Calculated properties

The (101) facet of magnesium vanadium oxide (MgVO3) (Cmcm) (MgVO3 termination above MgVO3) was studied in r²SCAN+U, where its change in distance of the outermost Mg atoms from the slab midplane on relaxation equals -0.05 Å and its change in distance of the outermost V atoms from the slab midplane on relaxation equals -0.11 Å.
The (112) surface of LaCuTeSe (P21/c) (ending in La2CuTeSe over Se) was studied in r²SCAN+rVV10, where its change in distance of the outermost Se atoms from the slab midplane on relaxation equals 0.24 Å, its change in distance of the outermost Cu atoms from the slab midplane on relaxation equals -1.38 Å and its change in distance of the outermost Te atoms from the slab midplane on relaxation equals -0.06 Å.